Simulation summary

Within r2SCAN, SrGaP₂O₈ in C2/m is found to have a reflectance R at λ = 589 nm of 2.743 %, a refractive index n (λ = 589 nm) of 1.324, an Im(ñ) at 589 nm of 0.210, a refractive index n (λ = 193 nm) of 1.778 and an Im(ñ) at 193 nm of 0.002.
GdCd₇Zn₈AsTe₇Se₈ in R3m was studied in r2SCANh, where its net spin moment equals 0.22 Bohr magnetons per atom.
A N_S center in Ga₂TeS₄ in I4/m was studied in r2SCAN+rVV10 with HSE06 band edges (remark: further charges may be stable), where its number of singly occupied orbitals in the 0 charge state equals 1 and its number of singly occupied orbitals in the -1 charge state equals 0.00.
Within r2SCAN+rVV10, Y₂PTe in R3m is found to have an ω_p of 3.05 eV, a root mean square (RMS) electron velocity on the Fermi surface of 4.30 ×10⁵ m/s, a resistivity–mean free path product (ρλ) of 23.8 ×10⁻¹⁶ Ω m², a smallest intraband plasma frequency of 1.27 eV, a maximum plasma frequency of 3.62 eV and a best-axis ρλ of 17.3 ×10⁻¹⁶ Ω m².
Pb₄MgS₅ in R3̄m (1 GPa) was studied in r2SCAN, where its lowest optical phonon frequency at Γ (imaginary shown as negative) equals 33.72 cm^-1.
Within r2SCAN+rVV10, LiBC in P63/mmc is found to have a G of 142 GPa and a Young's modulus (Y) of 328 GPa.
Sc₂InSe in R3m was studied in r2SCAN+rVV10 (remark: doubtful: it includes the strain energy of another functional's geometry), where its formation energy equals -1.11 eV/atom.
Within r2SCAN, Y₃RhIr₂Ga₂Sn in Amm2 is found to have an atomic volume of 19.7 A^3/atom.
The (0 0 1) surface of ScSnTe₃ in P2₁/m was studied in r2SCAN+rVV10, where its surface energy σ equals 0.15 J/m2.
Within r2SCAN+rVV10, magnesium gallium selenide in I4̄ (evaluated at temperature T = 600 K) is found to have a third- to second-order force ratio F_3/F_2 in percent at classical thermal displacements of 26, a four-phonon percentage of the total scattering rate of heat-carrying phonons of 14 and an off-diagonal contribution to lattice thermal conductivity in percent of 3.
TlBi in P6₃/mmc was studied in LDA, where its formation energy equals 0.03 eV/atom.
A Sn_Sb center in RaCdSbF in P4/nmm (1 in every 8 substituted) was studied in HSE06, where its calculated widest gap in the density of states around E_F equals 0.499 eV and its calculated occupied-unoccupied gap equals 0.000 eV.